[r²SCAN shifted to the HSE06 gap] Cd4Al6MoO16 (I-43m, #217): direct absorption onset at α = 10 μm⁻¹ = 5.91 eV, 589 nm absorption coefficient due to k-conserving transitions = 0.00 per μm, ideal solar cell efficiency for a 0.5 μm thick absorber with direct absorption only = 0.0 %